Calculated properties

Cd2SSe (R-3m) | DFT-PBE | cell volume (hexagonal axes): 267.2 Å³ | number of formula units Z: 3
Al (Fm-3m) | DFT-PBEsol | cell volume: 64.74 Å³ | number of atoms in the cell: 4
Sc4RhCo2Zn (R-3m) | DFT-HSE06 (remark: doubtful: a missing or small moment may come from starting with too little spin, or none) | cell volume (hexagonal axes, Z = 3): 388.8 Å³
NiMnF6 (P-31c) | r2SCAN+U | cell volume (Z = 2): 176.6 Å³
NaHgPbSb (#216) | MACE-MPA-0 (machine-learned potential) | cell volume: 463.7 Å³ | number of atoms in the cell: 16
Sr$_5$ZnSn$_2$N$_2$ (#123) | DFT-r2SCAN | cell volume (Z = 1): 263.0 Å³
Ca$_3$Fe$_4$Sn$_{13}$ (#223) | DFT (LDA) | cell volume: 838.8 Å³ | number of formula units Z: 2
Mg4Si2O7(OH)2·H2O (Imm2) | r2SCAN+rVV10 | cell volume (40 atoms): 458.0 Å³
NaAuP$_2$ (#8) | DFT-PBEsol | cell volume (8 atoms): 181.0 Å³
Rb2Si2O5 (P21/c) | r2SCAN+rVV10 | cell volume (Z = 4): 610.6 Å³
Fe3Ru4Si (I4/mmm) | PET-OMat-S (machine-learned potential) | cell volume (Z = 2): 207.0 Å³
L12 FeNi$_3$ (#221) | DFT-PBEsol | cell volume: 42.41 Å³ | number of formula units Z: 1
Y$_6$ZnSb$_2$ (#189) | r2SCAN+rVV10 | cell volume: 248.9 Å³ | number of atoms in the cell: 9
CaMgTe$_2$ (#166) | DFT-r2SCAN | cell volume (hexagonal axes): 351.8 Å³ | number of formula units Z: 3 | volume per atom: 29.32 Å³
AlIn$_3$PSb$_3$ (#160) | DFT-r2SCAN | cell volume (hexagonal axes): 745.9 Å³ | number of atoms in the cell: 24
Au$_3$Ga$_2$Bi$_2$ (#12) | DFT-r2SCAN | cell volume: 338.1 Å³ | number of formula units Z: 2
SrRh$_4$Si$_4$ (#137) | DFT-r2SCAN | cell volume (Z = 2): 285.8 Å³
MgCu2VTe4 (I-42m) | DFT-r2SCAN | cell volume (Z = 2): 453.5 Å³
Ba$_2$SrV$_2$O$_8$ (#166) | DFT-r2SCAN | cell volume (hexagonal axes): 602.5 Å³ | number of formula units Z: 3
La(CN$_2$)F (#63) | rev-vdW-DF2 | cell volume (Z = 4): 263.4 Å³
Nb$_2$RhSi$_2$ (#12) | DFT-r2SCAN | cell volume: 302.4 Å³ | number of formula units Z: 4
Au$_4$GaSn$_3$Sb (#160) | r2SCAN+rVV10 | cell volume (hexagonal axes, 27 atoms): 600.8 Å³ | volume per atom: 22.25 Å³
MgCu$_2$SiS$_2$TeSe (#8) | HSE12 | cell volume (Z = 2): 346.2 Å³
Ti$_3$InN$_4$ (#221) | SevenNet-l3i5 (machine-learned potential) | cell volume: 84.04 Å³ | number of atoms in the cell: 8